Slack's formula on r²SCAN's elastic constants gives cubic Sc₃MoN₄ (No. 217) a lattice thermal conductivity estimated with the Slack equation at 300 K of 28.3 W/(m K).
Slack's formula on r²SCAN's elastic constants gives monoclinic LaSeS (No. 14) a lattice thermal conductivity estimated with the Slack equation at 300 K of 5.7 W/(m K).
Slack's formula on r²SCAN's elastic constants predicts that Mg2RuO4 (P4122) has a lattice thermal conductivity estimated with the Slack equation at 300 K of 3.8 W/(m K).